Calculations on Mo1 Nb2 S8 Ta1 (No. 25) (under 0.5 GPa) with r2SCAN+D3(BJ) yield a N(E) within ~0.4 eV of EF of 0.535 states/eV per atom. Calculations on a Hf-on-Y substitution in La2 Mg5 Y1 (No. 12) (1 out of 4) with DFT-r2SCAN yield a N(E) within ~0.4 eV of EF of 0.751 states/eV per atom. Calculations on Mg6 Nb1 Pb3 V2 (No. 12) (constrained to the Mg6Ti2NbPb3 lattice) with optB86b-vdW yield a N(E) within ~0.4 eV of EF of 0.700 states/eV per atom, a spin polarization P close to the Fermi level of 28.97 % and a highest spin magnetic moment among all atomic sites of 2.270 μ_B. With r2SCAN+SOC, we obtain for Al substituting for Sn in SnSi7 (P21/m) (25% Al) a N(E) within ~0.4 eV of EF of 0.065 states/eV per atom. With DFT-r2SCAN, we obtain for Co2 Ge3 Pt5 Si1 (No. 156) a N(E) within ~0.4 eV of EF of 0.508 states/eV per atom. With rVV10, we obtain for InGaSb2Se2Te4 (Pm) a N(E) within ~0.4 eV of EF of 0.293 states/eV per atom. Calculations on PtNi5Al6 (Cmmm) with DFT-HSE06 yield a N(E) within ~0.4 eV of EF of 0.305 states/eV per atom. Calculations on a Cl-on-O substitution in CmO2 (No. 225) (1 out of 16) with LDA+U (remark: doubtful) yield a N(E) within ~0.4 eV of EF of 0.544 states/eV per atom and a spin polarization P close to the Fermi level of 99.64 %. Calculations on neutral interstitial B in Cr1 Hf2 N3 (No. 71) (30-site supercell) with DFT-HSE06 yield a N(E) within ~0.4 eV of EF of 0.207 states/eV per atom, a spin polarization P close to the Fermi level of -11.15 %, a net magnetic moment of the simulation cell (spin only) of 12.5 μ_B and a highest spin magnetic moment among all atomic sites of 3.011 μ_B. Calculations on RbFe2As2 (I4/mmm) with DFT-r2SCAN yield a N(E) within ~0.4 eV of EF of 0.556 states/eV per atom, a spin polarization P close to the Fermi level of 24.50 %, an ω_max(Γ) of the simulation cell of 323.6 cm⁻¹ and a highest spin magnetic moment among all atomic sites of 1.828 μ_B. Calculations on a Sb-on-Si substitution in A15 Nb3Si (1 out of 8) with HSE12s yield a N(E) within ~0.4 eV of EF of 0.869 states/eV per atom. Calculations on Co1 Cu10 Pt1 (No. 12) (under 6 GPa) with PBEsol+SOC yield a N(E) within ~0.4 eV of EF of 0.563 states/eV per atom, a highest spin magnetic moment among all atomic sites of 1.303 μ_B and a highest atom-resolved orbital moment mL in absolute value of 0.124 μ_B. With DFT-HSE06, we obtain for Co3 Fe1 Mn1 Ni3 (No. 12) a N(E) within ~0.4 eV of EF of 0.236 states/eV per atom, a spin polarization P close to the Fermi level of -15.04 % and a highest spin magnetic moment among all atomic sites of 3.757 μ_B. Calculations on As3 B1 Ga3 N1 (No. 1) with DFT (LDA) yield a N(E) within ~0.4 eV of EF of 0.109 states/eV per atom. With r2SCAN+D3(BJ), we obtain for Ru substituting for Cu in Sr2CuO3 (Immm) (1 in 5) a N(E) within ~0.4 eV of EF of 0.169 states/eV per atom, a spin polarization P close to the Fermi level of -45.73 %, a net magnetic moment of the simulation cell (spin only) of 3.95 μ_B and a highest spin magnetic moment among all atomic sites of 1.770 μ_B. Calculations on Ga1 Mg1 Pd1 (No. 62) with DFT-PBEsol yield a N(E) within ~0.4 eV of EF of 0.309 states/eV per atom. With DFT-r2SCAN, we obtain for Co4 Rh1 (No. 87) a N(E) within ~0.4 eV of EF of 0.824 states/eV per atom, a spin polarization P close to the Fermi level of -65.79 % and a highest spin magnetic moment among all atomic sites of 1.983 μ_B. Calculations on Ag1 F8 La2 (No. 12) with DFT-HSE06 yield a N(E) within ~0.4 eV of EF of 0.242 states/eV per atom. Calculations on Cr substituting for V in VNi7 (Fm-3m) (1 in 4) with DFT-PBEsol yield a N(E) within ~0.4 eV of EF of 1.485 states/eV per atom, a spin polarization P close to the Fermi level of -11.61 %, a net magnetic moment of the simulation cell (spin only) of 7.96 μ_B and a highest spin magnetic moment among all atomic sites of 1.854 μ_B. With LAK, we obtain for As2 Cu1 Re1 V2 (No. 74) a N(E) within ~0.4 eV of EF of 0.466 states/eV per atom. With WC, we obtain for Sb4 Ta5 (No. 87) a N(E) within ~0.4 eV of EF of 0.403 states/eV per atom. With WC, we obtain for an Au-on-Rh substitution (site 1 of 4) in Pt3 Rh8 (No. 12) (1 out of 24) a N(E) within ~0.4 eV of EF of 1.549 states/eV per atom. With DFT-PBEsol, we obtain for ordered LaFeSi0.5Ge1.5 (No. 2) a N(E) within ~0.4 eV of EF of 0.611 states/eV per atom and an energy relative to the Pm ordering of 65.65 meV per atom. Calculations on Mo2 Si4 Ta1 (No. 38) with DFT-r2SCAN yield a N(E) within ~0.4 eV of EF of 0.270 states/eV per atom and an E_mix (ref. Mo3Si4 and Ta3Si4, both I4/mmm) of 1.033 meV per atom. With BEEF-vdW, we obtain for a Te-on-Se substitution (site 2 of 2) in Re1 S4 Se4 W3 (No. 25) (1 out of 8) a N(E) within ~0.4 eV of EF of 0.223 states/eV per atom, a spin polarization P close to the Fermi level of 4.85 %, a net magnetic moment of the simulation cell (spin only) of 0.574 μ_B and a highest spin magnetic moment among all atomic sites of 0.229 μ_B. Calculations on Mn2RuGa (P4/mmm) (at 4 GPa) with TM yield a N(E) within ~0.4 eV of EF of 0.626 states/eV per atom and a highest spin magnetic moment among all atomic sites of 3.133 μ_B. Calculations on an Ag-on-Ti substitution (site 5 of 5) in ordered Zr0.375Ti0.625Si (No. 6) (Ag doping level: 20%) with DFT (LDA) yield a N(E) within ~0.4 eV of EF of 0.538 states/eV per atom. Calculations on TaSn2 (I4/mcm) with DFT-r2SCAN yield a N(E) within ~0.4 eV of EF of 0.514 states/eV per atom. With TPSS, we obtain for Ba1 Mo1 Se3 W2 (No. 11) a N(E) within ~0.4 eV of EF of 0.411 states/eV per atom. With r2SCAN+D3(BJ), we obtain for a neutral Ba interstitial in Ba3TaSn2O9 (P4/mmm) (30-atom cell) a N(E) within ~0.4 eV of EF of 0.209 states/eV per atom. With vdW-DF3-opt2, we obtain for Nb2 V9 (No. 12) a N(E) within ~0.4 eV of EF of 1.606 states/eV per atom. Calculations on Ge1 Se11 Ta6 (No. 189) (short dopant–dopant distance) with HSE06+D3(BJ) yield a N(E) within ~0.4 eV of EF of 0.494 states/eV per atom.